Simulation summary

| Crystal | Theory | Phonon-limited resistivity at 300 K along the best direction in r2SCAN [μΩ cm] |
|---|---|---|
| L12 MgAg3 | r2SCAN | 3.02 |